{"compound": "bixbyite scandium oxide", "system": "pair made of Zr substituting for Sc and Zr substituting for Sc", "method": "PBE0", "Eb for Zr_Sc (q = +1) + Zr_Sc (q = +1) → (Zr_Sc–Zr_Sc) (q = +2) (positive = bound) [eV]": -0.27, "Eb for Zr_Sc (q = -1) + Zr_Sc (q = +1) → (Zr_Sc–Zr_Sc) (q = 0) (positive = bound) [eV]": 0.69, "Eb for Zr_Sc (q = -1) + Zr_Sc (q = 0) → (Zr_Sc–Zr_Sc) (q = -1) (positive = bound) [eV]": 0.41, "Eb for Zr_Sc (q = -1) + Zr_Sc (q = -1) → (Zr_Sc–Zr_Sc) (q = -2) (positive = bound) [eV]": -0.01}
{"compound": "O6OsScSr", "space_group": "P312", "method": "r2SCAN shifted to the HSE06 gap", "long-wavelength refractive index": 2.75, "high-frequency relative permittivity": 7.55, "refractive index at a wavelength of 589 nm": 0.95, "static electronic birefringence": 0.644, "birefringence value (Δn) at λ = 589 nm": 1.689, "optical absorption edge at 1 μm⁻¹ (direct transitions only) [eV]": 1.40}